{"compound": "NbAu2Zn3", "space_group": "P4/mmm", "method": "HSE06", "remark": "doubtful: it includes the strain energy of another functional's geometry", "ΔE_f [eV/atom]": -0.18}
{"compound": "Sc2Ni3Ge5", "space_group": "Cmc21", "method": "r2SCAN", "ΔE_f [eV/atom]": -0.52}
{"compound": "BaCaCu2AsSb", "space_group": "Pmma", "system": "1/1 superlattice", "method": "PBEsol", "ΔE_f [eV/atom]": -0.70}
{"compound": "Nb3In", "space_group": "P4/mmm", "method": "HSE06", "ΔE_f [eV/atom]": -0.10}
{"compound": "Nb2W3Mo", "space_group": "Imma", "method": "r2SCAN", "ΔE_f [eV/atom]": -0.05}
{"compound": "HgGaSe", "space_group": "P-6m2", "method": "r2SCAN", "ΔE_f [eV/atom]": -0.38}
{"compound": "CuAl3O5", "space_group": "P21/m", "method": "r2SCAN", "ΔE_f [eV/atom]": -2.81}
{"compound": "Nb2Ge", "space_group": "P4/nmm", "method": "r²SCAN+rVV10", "ΔE_f [eV/atom]": -0.45}
{"compound": "CuTa4S8", "space_group": "F-43m", "method": "r2SCAN", "ΔE_f [eV/atom]": -1.09}
{"compound": "CuFeSe2", "space_group": "P-42m", "method": "RPBE", "ΔE_f [eV/atom]": -0.28}
{"compound": "CdTa2Mo", "space_group": "P4/mmm", "method": "PBEsol", "ΔE_f [eV/atom]": 0.10}
{"compound": "Sc4PtCu2Zn", "space_group": "R-3m", "method": "r2SCAN", "ΔE_f [eV/atom]": -0.60}
{"compound": "MnPd12Cu6", "space_group": "R-3", "method": "r2SCAN", "ΔE_f [eV/atom]": -0.13}
{"compound": "Nb6TeSe", "space_group": "Pm-3", "method": "r2SCAN", "ΔE_f [eV/atom]": -0.21}
{"compound": "HfTiSi", "space_group": "P4/nmm", "method": "OFR2", "remark": "doubtful: it includes the strain energy of another functional's geometry", "ΔE_f [eV/atom]": -0.73}
{"compound": "Hf2RuPd", "space_group": "Fm-3m", "method": "r2SCAN", "ΔE_f [eV/atom]": -0.69}